{"compound": "rhombohedral PtSe2", "space_group": "R-3m", "method": "r²SCAN+rVV10", "vibrational entropy (50 K) [J/(mol K)]": 11.1, "vibrational entropy (100 K) [J/(mol K)]": 33.9, "vibrational entropy (200 K) [J/(mol K)]": 74.1, "vibrational entropy (298 K) [J/(mol K)]": 101.4, "vibrational entropy (600 K) [J/(mol K)]": 152.1, "vibrational entropy (1000 K) [J/(mol K)]": 189.9}
{"compound": "monoclinic As6FeRh", "space_group": "C2/m", "method": "r2SCAN", "energy above hull [meV/atom]": 9, "cohesive energy [eV/atom]": 3.70, "states at Fermi level [per eV per atom]": 0.05, "unenhanced Sommerfeld coefficient [mJ/(mol K²)]": 0.96, "density [g/cm³]": 6.81}
{"compound": "CaCo2SiP", "space_group": "I4mm", "method": "PBEsol+DMFT", "electronic heat capacity coefficient γ [mJ/(mol K²)]": 10.610}
{"compound": "TiTa2C2", "space_group": "Immm", "method": "PBEsol+DMFT", "electronic heat capacity coefficient γ [mJ/(mol K²)]": 5.350}
{"compound": "Sc2CoAu", "space_group": "P4/mmm", "method": "r2SCAN", "energy above hull [meV/atom]": 40, "cohesive energy [eV/atom]": 4.61, "states at Fermi level [per eV per atom]": 0.47, "unenhanced Sommerfeld coefficient [mJ/(mol K²)]": 4.40, "density [g/cm³]": 8.05, "formation energy with spin-orbit coupling [eV/atom]": -0.589}
{"compound": "Ti2Pt2S5O3", "space_group": "Cm", "method": "PBEsol+DMFT", "electronic heat capacity coefficient γ [mJ/(mol K²)]": 2.02}
{"compound": "monoclinic ClGdH2O2", "space_group": "P21/m", "method": "r2SCAN", "vibrational entropy (50 K) [J/(mol K)]": 9.6, "vibrational entropy (100 K) [J/(mol K)]": 32.4, "vibrational entropy (200 K) [J/(mol K)]": 77.4, "vibrational entropy (298 K) [J/(mol K)]": 114.0, "vibrational entropy (600 K) [J/(mol K)]": 193.2, "vibrational entropy (1000 K) [J/(mol K)]": 258.6}
{"compound": "orthorhombic MgTaTi2", "space_group": "Cmmm", "system": "on the lattice of MgSc2Ta", "method": "PBEsol+DMFT", "electronic heat capacity coefficient γ [mJ/(mol K²)]": 13.240}
{"compound": "Ni2ZrSn", "space_group": "Fm-3m", "measured": "Sommerfeld coefficient = 8.36 mJ/(mol K²) (Heusler)", "method": "r2SCAN", "superconducting gap [meV]": 0.45, "gap spread [%]": 52, "London penetration depth [nm]": 65, "coherence length [nm]": 120, "Sommerfeld coefficient with phonon enhancement [mJ/(K² mol of formula units)]": 8.1, "states of both spins at Fermi level [per eV per atom]": 0.49}
{"compound": "RuPtNiAl", "space_group": "F-43m", "method": "PBEsol+DMFT", "electronic heat capacity coefficient γ [mJ/(mol K²)]": 16.332}
{"compound": "monoclinic B2F8V", "space_group": "C2/m", "method": "r²SCAN+U+rVV10", "isochoric heat capacity (50 K) [J/(mol K)]": 43, "isochoric heat capacity (100 K) [J/(mol K)]": 87, "isochoric heat capacity (200 K) [J/(mol K)]": 148, "isochoric heat capacity (298 K) [J/(mol K)]": 186, "isochoric heat capacity (600 K) [J/(mol K)]": 240, "isochoric heat capacity (1000 K) [J/(mol K)]": 260}
{"compound": "ScNi2Ge2", "space_group": "P4/nmm", "method": "r2SCAN", "energy above hull [meV/atom]": 39, "cohesive energy [eV/atom]": 4.81, "states at Fermi level [per eV per atom]": 0.56, "unenhanced Sommerfeld coefficient [mJ/(mol K²)]": 6.55, "density [g/cm³]": 6.92}
{"compound": "monoclinic Au2Ba2Sr3", "space_group": "C2/m", "method": "r2SCAN", "energy above hull [meV/atom]": 15, "cohesive energy [eV/atom]": 2.82, "states at Fermi level [per eV per atom]": 0.71, "unenhanced Sommerfeld coefficient [mJ/(mol K²)]": 11.69, "density [g/cm³]": 5.20, "formation energy with spin-orbit coupling [eV/atom]": -0.494}
{"compound": "tetragonal FeNb5", "space_group": "P4/mmm", "system": "+0.8% biaxial strain in the (001) plane", "method": "PBEsol+DMFT", "electronic heat capacity coefficient γ [mJ/(mol K²)]": 20.214}
{"compound": "cubic GaMo6Rh", "space_group": "Pm-3", "method": "PBEsol+DMFT", "electronic heat capacity coefficient γ [mJ/(mol K²)]": 20.432}
{"compound": "Sr2ZnMnO2S2", "space_group": "P3m1", "method": "r2SCAN", "vibrational entropy (50 K) [J/(mol K)]": 23.2, "vibrational entropy (100 K) [J/(mol K)]": 74.4, "vibrational entropy (200 K) [J/(mol K)]": 164.8, "vibrational entropy (298 K) [J/(mol K)]": 232.0, "vibrational entropy (600 K) [J/(mol K)]": 362.4, "vibrational entropy (1000 K) [J/(mol K)]": 461.6}
{"compound": "cubic perovskite BaO3Ru", "method": "PBEsol+DMFT", "electronic heat capacity coefficient γ [mJ/(mol K²)]": 32.590}
{"compound": "hexagonal Cu6Ga4Sr", "space_group": "P-6m2", "method": "r2SCAN", "energy above hull [meV/atom]": 86, "cohesive energy [eV/atom]": 3.48, "states at Fermi level [per eV per atom]": 0.36, "unenhanced Sommerfeld coefficient [mJ/(mol K²)]": 9.3, "density [g/cm³]": 7.34}
{"compound": "orthorhombic Nd3O7Ta", "space_group": "C2221", "method": "r2SCAN", "isochoric heat capacity (50 K) [J/(mol K)]": 44, "isochoric heat capacity (100 K) [J/(mol K)]": 103, "isochoric heat capacity (200 K) [J/(mol K)]": 183, "isochoric heat capacity (298 K) [J/(mol K)]": 221, "isochoric heat capacity (600 K) [J/(mol K)]": 258, "isochoric heat capacity (1000 K) [J/(mol K)]": 268}
{"compound": "orthorhombic BiIn2Mg4", "space_group": "Cmcm", "method": "r2SCAN", "energy above hull [meV/atom]": 127, "cohesive energy [eV/atom]": 2.06, "states at Fermi level [per eV per atom]": 0.37, "unenhanced Sommerfeld coefficient [mJ/(mol K²)]": 6.02, "density [g/cm³]": 5.05, "formation energy with spin-orbit coupling [eV/atom]": -0.067}
{"compound": "orthorhombic NiPt4V3", "space_group": "Pmmm", "method": "r2SCAN", "energy above hull [meV/atom]": 55, "cohesive energy [eV/atom]": 5.71, "states at Fermi level [per eV per atom]": 0.78, "unenhanced Sommerfeld coefficient [mJ/(mol K²)]": 14.72, "density [g/cm³]": 14.71, "formation energy with spin-orbit coupling [eV/atom]": -0.527}
{"compound": "orthorhombic In3Nb12Ru", "space_group": "Pmmm", "method": "r2SCAN", "energy above hull [meV/atom]": 13, "cohesive energy [eV/atom]": 5.78, "states at Fermi level [per eV per atom]": 0.85, "unenhanced Sommerfeld coefficient [mJ/(mol K²)]": 32.0, "density [g/cm³]": 8.88}
{"compound": "orthorhombic BaLaO5Sb", "space_group": "Pnma", "method": "PET-MAD, harmonic, at constant volume, on a structure that the potential relaxed and DFT didn't", "harmonic heat capacity at 298 K by a learned potential [J/(mol K)]": 163.2}
{"compound": "monoclinic Al2Pd2Sc", "space_group": "C2/m", "system": "on the lattice of Mg2ScPd2", "method": "PBEsol+DMFT", "electronic heat capacity coefficient γ [mJ/(mol K²)]": 3.260}
{"compound": "monoclinic RhSbSe5Zr", "space_group": "C2/m", "method": "PET-MAD, harmonic, on a structure that the potential relaxed and DFT didn't", "ratio of the lowest phonon gap's upper edge to its lower (1 if there is no gap) by a learned potential": 1.08, "zero-point energy by a learned potential [meV per atom]": 26.7, "vibrational entropy at 298 K by a learned potential [J/(mol K)]": 308.8}
{"compound": "Ni3Zn", "space_group": "I4/mmm", "method": "r2SCAN", "energy above hull [meV/atom]": 20, "cohesive energy [eV/atom]": 3.96, "states at Fermi level [per eV per atom]": 0.78, "unenhanced Sommerfeld coefficient [mJ/(mol K²)]": 7.32, "density [g/cm³]": 9.09}
{"compound": "orthorhombic F3FeNa", "space_group": "Cmcm", "method": "r²SCAN+U", "vibrational entropy (50 K) [J/(mol K)]": 8.0, "vibrational entropy (100 K) [J/(mol K)]": 33.5, "vibrational entropy (200 K) [J/(mol K)]": 87.5, "vibrational entropy (298 K) [J/(mol K)]": 129.5, "vibrational entropy (600 K) [J/(mol K)]": 211.0, "vibrational entropy (1000 K) [J/(mol K)]": 273.0}
{"compound": "monoclinic O7Si2VZr", "space_group": "C2", "method": "r²SCAN+U", "vibrational entropy (100 K) [J/(mol K)]": 35, "vibrational entropy (200 K) [J/(mol K)]": 107, "vibrational entropy (298 K) [J/(mol K)]": 170, "vibrational entropy (600 K) [J/(mol K)]": 321, "vibrational entropy (1000 K) [J/(mol K)]": 450}
{"compound": "hexagonal Ir6TiV", "space_group": "P-6m2", "system": "at 20 GPa", "method": "PBEsol+DMFT", "electronic heat capacity coefficient γ [mJ/(mol K²)]": 9.976}
{"compound": "monoclinic BiPPt4", "space_group": "C2/m", "method": "r2SCAN", "energy above hull [meV/atom]": 75, "cohesive energy [eV/atom]": 5.01, "states at Fermi level [per eV per atom]": 0.36, "unenhanced Sommerfeld coefficient [mJ/(mol K²)]": 5.10, "density [g/cm³]": 16, "formation energy with spin-orbit coupling [eV/atom]": -0.197}
{"compound": "tetragonal CoGaNi6", "space_group": "P4/mmm", "method": "r2SCAN", "energy above hull [meV/atom]": 11, "cohesive energy [eV/atom]": 4.57, "states at Fermi level [per eV per atom]": 0.69, "unenhanced Sommerfeld coefficient [mJ/(mol K²)]": 13.04, "density [g/cm³]": 9.19}
{"compound": "L21 AlMn2Ti", "method": "r2SCAN", "energy above hull [meV/atom]": 0.0, "cohesive energy [eV/atom]": 3.98, "states at Fermi level [per eV per atom]": 0.47, "unenhanced Sommerfeld coefficient [mJ/(mol K²)]": 4.44, "density [g/cm³]": 5.72}